At the PBEsol level, murdochite-type MnMg6O8 shows a frontier d-electron bandwidth W of 0.40 eV, a maximum hopping amplitude t_max of the frontier d bands of 0.038 eV and a frontier d-level spread of 0.00 eV.

According to PBEsol, CuF2 (P42/n) has a frontier d-electron bandwidth W of 2.65 eV, a maximum hopping amplitude t_max of the frontier d bands of 0.307 eV, a number of dimensions spanned by the strong hopping paths of 3 and a frontier d-level spread of 1.14 eV.